Calculated properties

formula	space group	theory	result
ScMnSe3	R-3	r2SCAN	resistivity times mean free path along worst axis 53.5 ×10⁻¹⁶ Ω m²; spin polarisation of current 100 %
Rh2TiZr3	P4mm	r2SCAN	resistivity times mean free path along worst axis 21.6 ×10⁻¹⁶ Ω m²
CuFe3Zr3Ge2	P-62m	r2SCAN	resistivity times mean free path along worst axis 37.1 ×10⁻¹⁶ Ω m²; spin polarisation of current 47 %
In3CuCa	I4mm	r2SCAN	resistivity times mean free path along worst axis 14.4 ×10⁻¹⁶ Ω m²
GaCrTa	Imma	r2SCAN	resistivity times mean free path along worst axis 44.1 ×10⁻¹⁶ Ω m²
Nb5Rh4Pt	P4/mmm	r2SCAN	resistivity times mean free path along worst axis 8.63 ×10⁻¹⁶ Ω m²
Y2HfGe2	P4/mbm	r2SCAN	resistivity times mean free path along worst axis 44.3 ×10⁻¹⁶ Ω m²; spin polarisation of current 6 %
NiY6Se5	C2/m	r2SCAN	resistivity times mean free path along worst axis 86.6 ×10⁻¹⁶ Ω m²